SrCmI4 [C2/c] by r2SCAN+rVV10 => net moment 0.00 μB per formula unit